Calculated properties

Li2CaBr4 in C2/m; PBEsol (remark: without LO-TO splitting); maximum zone-center phonon frequency (no LO-TO splitting) 353 1/cm